{"compound": "MgPdAu4", "space_group": "C2/m, no. 12", "method": "r2SCAN meta-GGA", "shear modulus of elasticity [GPa]": 32.9, "elastic modulus (E) [GPa]": 91.5, "Poisson coefficient": 0.39, "ρ_calc [g cm⁻³]": 15.1, "hydrostatic bulk modulus [GPa]": 141, "universal anisotropy": 0.99}
{"compound": "RbLa2AuS4", "space_group": "Cmcm, no. 63", "method": "r²SCAN+rVV10", "theoretical direct band gap [eV]": 1.60, "theoretical band gap in the presence of spin-orbit coupling [eV]": 1.49}
{"compound": "YAcO2S", "space_group": "P4mm, no. 99", "method": "r2SCAN meta-GGA", "E_above_hull [meV/atom]": 42, "E_coh [eV atom⁻¹]": 6.68, "ρ_calc [g cm⁻³]": 5.87, "formation energy per atom including spin-orbit coupling [eV atom⁻¹]": -3.420}
{"compound": "Sr4Se3S", "space_group": "R-3m, no. 166", "system": "F_S defect, growth conditions giving the lowest defect formation energy", "method": "r²SCAN+rVV10 with HSE06 band edges", "remark": "further charges may be stable", "ΔEf(q = +1) with the Fermi energy at the VBM [eV]": -1.69, "ΔEf(q = -1) with the Fermi energy at the VBM [eV]": 4.50}
{"compound": "TlAg2CdCl8", "space_group": "P2/m, no. 10", "method": "r²SCAN+rVV10", "separation of the two highest valence bands in the VBM spin channel [eV]": 0.04}
{"compound": "Ge", "space_group": "P42/mnm, no. 136", "method": "r²SCAN shifted to the HSE06 gap", "long-wavelength refractive index": 3.52, "electronic contribution to the dielectric constant": 12.4, "index of refraction at 589 nm": 5.13, "static electronic birefringence": 0.150, "birefringence (λ = 589 nm)": 0.137, "energy at which direct absorption first reaches 1 per micrometre [eV]": 1.72, "lab value": "Ge (Fd-3m): refractive index 4 (rounded); Ge (cubic, Fd-3m): electronic permittivity 16"}
{"compound": "P-31m CdAs2O6(10-12) on P42/mnm FeF2(001)", "method": "r²SCAN+rVV10", "interface separation energy [J/m²]": 1.08, "shortest interatomic distance across the interface [angstrom]": 1.95, "dipole-induced potential shift at the interface [eV]": 0.93}
{"compound": "YAl3N4", "space_group": "Cm", "method": "r2SCAN meta-GGA", "remark": "signs depend on the cell's orientation", "piezoelectric strain constant d11 [pC/N]": -4.5, "piezoelectric strain constant d12 [pC/N]": 1.9, "piezoelectric strain constant d13 [pC/N]": 1.7, "piezoelectric strain constant d15 [pC/N]": -24.0, "piezoelectric strain constant d24 [pC/N]": 14.4, "piezoelectric strain constant d26 [pC/N]": 2.8}
{"compound": "PdF4", "space_group": "Fdd2, no. 43", "system": "Cu_i defect", "method": "r²SCAN with HSE06 band edges", "remark": "further charges may be stable", "no. of unpaired electrons for defect charge +1": 0.00, "no. of unpaired electrons for defect charge 0": 1}
{"compound": "Sr3SbSe4", "space_group": "I4/mmm, no. 139", "system": "121Sb Mössbauer spectrum", "method": "r²SCAN+rVV10", "chemical isomer shift of antimony with respect to InSb [mm/s]": -6.13, "quadrupolar coupling constant at the Sb nucleus [mm/s]": -17.73, "zz component of the Sb electric-field-gradient tensor in its principal axis system [×10²¹ V/m²]": 40.4, "η of the EFG at Sb": 0.00}
{"compound": "Na3Ca2NpSe6", "space_group": "C2/m, no. 12", "method": "r²SCAN+rVV10", "average volume per atom [Å3/atom]": 25.5}
{"compound": "La3AgN", "space_group": "Cmcm, no. 63", "method": "r²SCAN+rVV10", "number of electrons in occupied 2p states per N atom": 3.9, "EF-referenced center of mass of the occupied N 2p partial DOS [eV]": -3.09}